Crystal, Space group, Case, Functional, Result
FeSbSe, P21/c, O on Se's site, r2SCAN with HSE06 band edges, transition level ε(+/2+) measured from the VBM 0.65 eV; transition level ε(+/2+) measured down from the CBM 0.52 eV
Na2CdGe2S6, Cc, -, r2SCAN+rVV10, ΔHf -0.81 eV atom⁻¹
CsCeHgTe3, Cmcm, -, HSE06, calculated bandgap 1.87 eV
wurtzite-derived Mg2SbN3(100) slab, Cmc2_1, 10.3 Å slab, PBEsol, γ_surf 1.33 J m⁻²